Simulation summary

We ran r²SCAN on Ca3Ga2P4 in C2/c, no. 15 and found that its average energy of the polar longitudinal-optic modes is 33 meV.

When YTaPd6 in P4/mmm is calculated with r²SCAN, the imaginary dielectric function ε2 (interband only) at 0.5 eV is 18, the imaginary dielectric function ε2 (interband only) at 0.75 eV is 20, the imaginary dielectric function ε2 (interband only) at 1 eV is 18, the imaginary dielectric function ε2 (interband only) at 1.25 eV is 18, the imaginary dielectric function ε2 (interband only) at 1.5 eV is 21 and the imaginary dielectric function ε2 (interband only) at 2 eV is 38.

When a Ti-on-Nb substitution in double perovskite Sr2InNbO6 in P21/c, no. 14 is calculated with r²SCAN with HSE06 band edges (remark: further charges may be stable), the zero-phonon energy for electron capture at a centre of charge 0 is 4.11 eV, the structural relaxation energy after a defect of charge 0 captures an electron is 1.08 eV, the average vibrational quantum for electron capture by a centre of charge 0 is 54 meV, the Huang–Rhys factor S (lower bound, electron capture, q = 0) is 19.9, the configuration-coordinate crossing-point barrier for electron capture by the 0 charge state is 2.13 eV and the emission peak energy for radiative electron capture in charge state 0 is 3.03 eV.

We ran r²SCAN on a Ba2AgAu3Zn4(112) slab in P-4m2, no. 115 (AuZn termination above Ba2AgAuZn2) and found that its γ_surf is 0.7 J/m2.

When Cs2PbCdO4 in I-4 is calculated with r²SCAN, the energy separation ΔE to the next valence band is 0.26 eV.

We ran r²SCAN on Li4BeCl6 in Cc, no. 9 and found that its main component Vzz of the EFG tensor at Be is 0.038 ×10²¹ V/m², its Be quadrupolar asymmetry parameter ηQ is 0.38, its Be quadrupolar coupling magnitude is 0.048 MHz and its highest-frequency Be NQR line is 0.025 MHz.

We ran r²SCAN on ordered Sn0.5Ge0.5 in C2/m, no. 12 and found that its calculated band gap Eg is 0.0 eV.

We ran r²SCAN on RaSrEuSbO6 in C2/c, no. 15 and found that its ΔE_hull is 27 meV per atom, its cohesive energy is 5.19 eV atom⁻¹, its ρ_calc is 7.45 g/cm^3 and its spin-orbit-corrected formation energy per atom is -2.685 eV atom⁻¹.

When SmDy3S6 in P21/m is calculated with HSE (remark: 4f levels left out), the calculated lowest direct bandgap is 1.84 eV.

We ran MACE-MPA-0 (machine-learned potential) on BaLaAgS3 in Cmcm, no. 63 (uniaxial [001] strain of -1.5%) and found that its lowest zone-centre optic mode frequency (negative when imaginary) is 43.22 cm^-1.

We ran r²SCAN on Ag3AuSe2 in R32 and found that its highest polar LO phonon frequency is 217 cm^-1.

We ran r²SCAN on In2TiO5 in Pnma (at 600 K) and found that its cubic anharmonicity of the forces at classical thermal amplitudes as a percentage of the harmonic term is 22, its four-phonon share of heat-carrying phonon scattering in per cent is 12 and its coherences' conductivity κC as a percentage of total lattice thermal conductivity is 33.

We ran r²SCAN + SOC on holes in ordered Ba0.5Ca0.5ZrO3 in Imm2, no. 44 and found that its thermopower S with 1e+18 carriers/cm³ at 900 K is 854 uV/K, its thermopower S with 1e+19 carriers/cm³ at 900 K is 656 uV/K, its thermopower S with 1e+20 carriers/cm³ at 900 K is 458 uV/K and its thermopower S with 1e+21 carriers/cm³ at 900 K is 262 uV/K.

When MoTe2 in R32 (species: O2) is calculated with r²SCAN+D4, the exothermicity of the O2 uptake reaction is 5.52 eV per molecule and the first-step O2 uptake by mass is 9.1 %.

When the (11-1) face of patrónite (VS4) is calculated with r²SCAN+rVV10, the γ_surf is 0.2 J/m2.

When CuGaSeS in I212121, no. 24 is calculated with r²SCAN + SOC (remark: The undoped crystal's own electrons and holes change the coefficient by 10 μV/K or more up to 10¹⁸ per cm³ at 900 K, and the second set's often at heavier doping and lower temperature too. Those values hang on the gap, and on giving electrons and holes the same relaxation time. r2SCAN usually makes a gap too narrow. HSE06 gives these bands a gap of 1.72 eV), the intrinsic σ/τ at 600 K is 0.00066 ×10¹⁸ per Ω m s and the intrinsic σ/τ at 900 K is 0.025 ×10¹⁸ per Ω m s.

We ran GGA-PBEsol on Al substituting for N in CuBC4N4 in P-43m (1 in 16) and found that its net magnetic moment of the simulation cell (spin only) is 2 Bohr magnetons and its largest local magnetic moment (spin contribution) is 0.738 Bohr magnetons.

When Li6HfZr2N6 in P-31m, no. 162 is calculated with r²SCAN, the main component Vzz of the EFG tensor at Li is 0.015 ×10²¹ V/m², the Li quadrupolar asymmetry parameter ηQ is 0.42, the Li quadrupolar coupling magnitude is 0.014 MHz, the highest-frequency Li NQR line is 0.007 MHz, the main component Vzz of the EFG tensor at Hf is 5.14 ×10²¹ V/m² and the Hf quadrupolar asymmetry parameter ηQ is 0.00.

When Hf2TlC in P63/mmc is calculated with r²SCAN, the bulk resistivity at room temperature is 12 micro-ohm cm.

When PaCoPN in P4/nmm, no. 129 is calculated with r²SCAN, the D(EF) with spin-orbit interaction is 0.68 per eV per atom.

We ran r²SCAN on CaZn2Ga6 in P4/mmm, no. 123 and found that its main component Vzz of the EFG tensor at Ca is 1.26 ×10²¹ V/m², its Ca quadrupolar asymmetry parameter ηQ is 0.00, its Ca quadrupolar coupling magnitude is 1.24 MHz, its highest-frequency Ca NQR line is 0.266 MHz, its main component Vzz of the EFG tensor at Zn is -3.26 ×10²¹ V/m² and its Zn quadrupolar asymmetry parameter ηQ is 0.00.

We ran r²SCAN on PaZr in Pmmn, no. 59 and found that its net magnetization is 0.0 μB per atom.

When MnN in I4/mmm, no. 139 (+2% (001) biaxial strain, out-of-plane dimension fixed) is calculated with r²SCAN, the net magnetization is 0.0 μB per atom.

When LaSnOTe2 in P4/nmm, no. 129 is calculated with r²SCAN+rVV10, the position of the reflectivity dip is 450 nm and the R_min at the reflectivity dip is 28 %.